According to r²SCAN, LaNi3Cu9 [C2/m] has a hyperbolic bandwidth of 0.00 eV and an average imaginary part of the interband relative permittivity (800–2500 nm) of 46. According to r²SCAN, Sr2Au4Ga3Bi [P-4m2] has a hyperbolic bandwidth of 0.00 eV and an average imaginary part of the interband relative permittivity (800–2500 nm) of 36. At the r²SCAN level, LaYAl2 [Imm2] shows a hyperbolic bandwidth of 0.00 eV and an average imaginary part of the interband relative permittivity (800–2500 nm) of 35. At the r²SCAN level, BaZnGa3 [I4mm] shows a hyperbolic bandwidth of 0.00 eV and an average imaginary part of the interband relative permittivity (800–2500 nm) of 23.